Computed values

formula  symmetry  theory  result  expt.
Sc8As4PS3  R-3m  r²SCAN  ωp (E ∥ a) 4.4 eV; ωp (E ∥ c) 4.5 eV  -
orthorhombic Y3Pd5  Cmcm  r²SCAN  ωp 3.4 eV; ⟨v_F²⟩^(1/2) 0.52 ×10⁶ m/s; Allen–Dynes logarithmically averaged phonon energy 9.6 meV; ħω̄_2 12 meV; λ⟨ω²⟩ 32 meV²; phonon energy at which the cumulative electron-phonon coupling λ(ω) reaches half its total 9.9 meV  -
tetragonal ThNi2B2C  I4/mmm  PBEsol + SOC  ωp 5.1 eV; ⟨v_F²⟩^(1/2) 0.45 ×10⁶ m/s; N(EF) for both spins 0.55 per eV per atom; electron–phonon coupling constant λ 0.63; electron–phonon transport coupling constant λtr 0.65; phonon energy at which the cumulative transport electron-phonon coupling reaches half its total 21 meV  -
Y3Ru4Si12  Cmce  GGA-PBEsol  ωp 1.9 eV; ⟨v_F²⟩^(1/2) 0.31 ×10⁶ m/s; Allen–Dynes logarithmically averaged phonon energy 23 meV; ħω̄_2 26 meV; λ⟨ω²⟩ 340 meV²; phonon energy at which the cumulative electron-phonon coupling λ(ω) reaches half its total 22 meV  -
tetragonal Sc4TiN5  I4/mmm  r²SCAN  ωp 3.6 eV; ⟨v_F²⟩^(1/2) 0.59 ×10⁶ m/s; N(EF) for both spins 0.15 per eV per atom; electron–phonon coupling constant λ 0.40; electron–phonon transport coupling constant λtr 0.55; phonon energy at which the cumulative transport electron-phonon coupling reaches half its total 32 meV  -
tetragonal molybdenum phosphide  I4_1md  r²SCAN  ωp 4.6 eV; ⟨v_F²⟩^(1/2) 0.43 ×10⁶ m/s; N(EF) for both spins 0.64 per eV per atom; electron–phonon coupling constant λ 0.56; electron–phonon transport coupling constant λtr 0.61; phonon energy at which the cumulative transport electron-phonon coupling reaches half its total 24 meV  -
hexagonal close-packed zirconium  -  r²SCAN  ωp 4.1 eV; ⟨v_F²⟩^(1/2) 0.45 ×10⁶ m/s; N(EF) for both spins 0.72 per eV per atom; electron–phonon coupling constant λ 0.54; electron–phonon transport coupling constant λtr 0.60; phonon energy at which the cumulative transport electron-phonon coupling reaches half its total 11 meV  electron–phonon coupling constant 0.41 (hcp, by McMillan's formula, Coulomb pseudopotential taken as 0.13)
hexagonal TaIrGa  P-62m  PBEsol + SOC  ωp 3.2 eV; ⟨v_F²⟩^(1/2) 0.40 ×10⁶ m/s; Allen–Dynes logarithmically averaged phonon energy 15 meV; ħω̄_2 17 meV; λ⟨ω²⟩ 130 meV²; phonon energy at which the cumulative electron-phonon coupling λ(ω) reaches half its total 15 meV  -
rhombohedral In2Ti5N3  R-3m  r²SCAN  ωp 2.9 eV; ⟨v_F²⟩^(1/2) 0.28 ×10⁶ m/s; Allen–Dynes logarithmically averaged phonon energy 32 meV; ħω̄_2 40 meV; λ⟨ω²⟩ 830 meV²; phonon energy at which the cumulative electron-phonon coupling λ(ω) reaches half its total 30 meV  -
orthorhombic W2CoB2  Immm  PBEsol + SOC  ωp 4.1 eV; ⟨v_F²⟩^(1/2) 0.35 ×10⁶ m/s; N(EF) for both spins 0.52 per eV per atom; electron–phonon coupling constant λ 0.31; electron–phonon transport coupling constant λtr 0.35; phonon energy at which the cumulative transport electron-phonon coupling reaches half its total 23 meV  -
La2Cu2GeSi  P-6m2  r²SCAN  ωp (E ∥ a) 2.4 eV; ωp (E ∥ c) 1.2 eV  -
orthorhombic Sc3GeSe2  Immm  r²SCAN  ωp 3.9 eV; ⟨v_F²⟩^(1/2) 0.63 ×10⁶ m/s; N(EF) for both spins 0.31 per eV per atom; electron–phonon coupling constant λ 0.22; electron–phonon transport coupling constant λtr 0.28; phonon energy at which the cumulative transport electron-phonon coupling reaches half its total 24 meV  -